- Bi2Te3 (R-3m, #166): vdW-DF-cx unit cell volume (hexagonal axes) 1034 Å³, number of formula units Z 6
- Fe2Co3Pt5 (P4/mmm, #123): PBEsol unit cell volume (10 atoms) 131.5 Å³, volume per atom 13.15 Å³
- Ga3As2Sb (I-4m2, #119): PW91 unit cell volume (Z = 2) 309.8 Å³
- RbVF4 (C2/c, #15): r2SCAN+U unit cell volume 366.2 Å³, number of formula units Z 4, volume per atom 15.26 Å³
- CaZr(BO3)2 (R-3, #148): r2SCAN unit cell volume (hexagonal axes) 340.5 Å³, number of formula units Z 3, volume per atom 11.35 Å³
- ZrTiV4Mo6 (C2/m, #12): r2SCAN unit cell volume 365.0 Å³, number of atoms in the cell 24, volume per atom 15.21 Å³
- In3Ga4 (I4/mmm, #139): r2SCAN unit cell volume (Z = 2) 301.8 Å³
- ZrSiC2 (P63mc, #186): PBE unit cell volume (8 atoms) 108.0 Å³, volume per atom 13.50 Å³
- MgNi3In2 (P6/mmm, #191): r2SCAN unit cell volume (Z = 1) 100.0 Å³
- NaCaCdP (F-43m, #216): MS2 unit cell volume (Z = 4) 368.6 Å³
- Pb3ZrTi2O9 (Pm, #6): LDA unit cell volume (Z = 1) 190.8 Å³
- HfZrZnN (C2/m, #12): PET-OMat-S (machine-learned potential) unit cell volume 254.9 Å³, number of formula units Z 4
- Cd3Be2S4Te (R3m, #160): r2SCAN unit cell volume (hexagonal axes, 30 atoms) 676.8 Å³
- Ga3Ge (Fm-3m): r2SCAN+rVV10 unit cell volume (Z = 4) 291.3 Å³
- wurtzite CdS (P63mc, #186): PBE unit cell volume 104.4 Å³, number of atoms in the cell 4, volume per atom 26.11 Å³
- SnC (Pnnm, #58): PBEsol unit cell volume 129.1 Å³, number of atoms in the cell 8
- Cs2Sr4BiSbO10 (C2/m, #12): PBEsol unit cell volume 609.0 Å³, number of formula units Z 2
- Mo2Nb2CN3 (P3m1): PBE unit cell volume 85.30 Å³, number of atoms in the cell 8
- CrS2 (P2/c, #13): PBE unit cell volume 122.2 Å³, number of atoms in the cell 6, volume per atom 20.36 Å³
- Cs2IrF6 (Fm-3m, #225): r2SCAN unit cell volume (Z = 4) 731.4 Å³, volume per atom 20.32 Å³
- ZrCo2Al (Fm-3m): r2SCAN unit cell volume 220.5 Å³, number of formula units Z 4
- SrNb2O6 (P4/mmm, #123): r2SCAN unit cell volume 123.5 Å³, number of formula units Z 1
- Ni2AgSn2 (P3m1, #156): SevenNet-l3i5 (machine-learned potential) unit cell volume (5 atoms) 86.98 Å³
- LaYRu2Co2B4 (C222, #21): SevenNet-l3i5 (machine-learned potential) unit cell volume 275.8 Å³, number of formula units Z 2
- YCu (Pm-3m): r2SCAN unit cell volume 41.54 Å³, number of formula units Z 1, volume per atom 20.77 Å³
- Mg3SnO (Pm-3m, #221): r2SCAN+SOC unit cell volume 82.03 Å³, number of formula units Z 1, volume per atom 16.41 Å³
- NbNiCo2 (P4/mmm, #123): PBEsol unit cell volume 46.55 Å³, number of formula units Z 1
- MgZnSe2 (R3m, #160): PBEsol unit cell volume (hexagonal axes, 24 atoms) 580.3 Å³, volume per atom 24.18 Å³
- Li2AuAs (P63/mmc, #194): r2SCAN+SOC unit cell volume (8 atoms) 134.0 Å³
- Al2InGaO6 (R3): PBEsol unit cell volume (hexagonal axes) 291.3 Å³, number of formula units Z 3
- NbGe2 (P6222): MACE-MPA-0 (machine-learned potential) unit cell volume 146.8 Å³, number of atoms in the cell 9
- Mg4CuSe5 (I4/mmm, #139): PET-OMat-S (machine-learned potential) unit cell volume 403.0 Å³, number of formula units Z 2